DFT results

compound	space group	theory	result
ZnAlSbTe	R3m, No. 160	r2SCAN+rVV10	volume of the unit cell (hexagonal axes) 344.2 Å³; number of atoms in the cell 12
tetragonal Mo2B	-	r2SCAN meta-GGA	unit-cell volume (Z = 4) 145.7 Å³; volume per atom 12.14 Å³
Y4Rh9Ga5	R-3m, No. 166	r2SCAN meta-GGA	conventional cell volume (hexagonal axes) 920.7 Å³; number of atoms in the cell 54
LaIr3Pb2	P6/mmm, No. 191	PET-MAD-S 1.6 (machine-learned potential)	volume of the conventional unit cell (Z = 1) 126.6 Å³